Calculated properties

Crystal; Space group; Functional; Electronic DOS at the Fermi energy [per eV per atom]
Fe4Ni15Pt; P4/mmm; r²SCAN; 0.71
CaMgSc2; P4mm; r²SCAN; 0.80
Nb3V; Fm-3m; r²SCAN; 0.90
AgBaO2; Cmcm; r²SCAN; 0.16
GeNb3Ru4; R-3m; r²SCAN; 0.71
Au2Ba6CuPt; R3; r²SCAN; 0.63
Ga4Ni2RhY; R-3m; r²SCAN; 0.41
GaZn2Zr2; Cmmm; r²SCAN; 0.43